Computed values

spin-polarised G0W0 from r2SCAN gives Mg4VO5 in C2/m (start: r²SCAN) a lowest empty d level relative to the conduction band minimum (G0W0 on top of r²SCAN) of 1.35 eV.